First-principles data

Be(0001)/ReB2(10−10) (rhenium diboride type) interface by r2SCAN+rVV10 -> work of separation (WoS) 4.22 J/m^2, work of adhesion Wad (at most 2γ_metal) 3.99 J/m^2, wetting angle 0 deg, interfacial separation 1.68 Å
I4/mmm Bi2O2Se(103) on an Ibam SiSe2(110) substrate by r2SCAN+rVV10 -> work of interfacial separation 0.24 J/m^2, shortest nearest-neighbor distance across the interface 2.80 Å
R-3m KTbS2(10-14) on P63mc BeO(10-10) by r2SCAN+rVV10 -> work of interfacial separation 1.14 J/m^2, shortest nearest-neighbor distance across the interface 2.25 Å, interface dipole potential -0.51 eV
P-62m CaP(10-10) on a R-3m TlSbTe2(0001) substrate by r2SCAN+rVV10 -> work of interfacial separation 0.74 J/m^2, shortest nearest-neighbor distance across the interface 2.91 Å, interface dipole potential -0.45 eV
Pm-3m SrMg(110) on P-31m SrSb2O6(10-11) by r2SCAN+rVV10 (remark: this method failed a lab check: work of separation) -> work of interfacial separation 3.73 J/m^2
P63/mmc Tm(10-11) on Fm-3m CaO(100) by r2SCAN+rVV10 (remark: this method failed a lab check: work of separation) -> work of interfacial separation 1.15 J/m^2
Ag(111)/ZnTiO3(10−14) (ilmenite type) interface by r2SCAN+rVV10 (remark: this method failed a lab check: a work of adhesion's change between two substrates) -> work of separation (WoS) 0.780 J/m^2, work of adhesion Wad (at most 2γ_metal) 0.776 J/m^2, wetting angle 112 deg
P4/mmm MnPd(001) on a Fm-3m MgO(100) substrate by r2SCAN+rVV10 (remark: this method failed a lab check: work of separation) -> work of interfacial separation 1.27 J/m^2
R-3m PdCoO2(01-12) on a R-3 ScCl3(0001) substrate by r2SCAN+rVV10 (remark: this method failed a lab check: work of separation) -> work of interfacial separation 0.36 J/m^2
Fm-3m Rb2SnCl6(111) on a Fm-3m ThO2(111) substrate by r2SCAN+rVV10 -> work of interfacial separation 0.44 J/m^2, shortest nearest-neighbor distance across the interface 2.75 Å, interface dipole potential -0.59 eV
Fm-3m Ag(100) on a Pmc21 AlGaN2(010) [wurtzite (10-10)] substrate, fit 2 by r2SCAN+rVV10 (remark: this method failed a lab check: work of separation) -> work of interfacial separation 1.47 J/m^2
P42/n Nb3Si(100) on P4/nmm WO3(001) by r2SCAN+rVV10 (remark: this method failed a lab check: work of separation) -> work of interfacial separation 2.56 J/m^2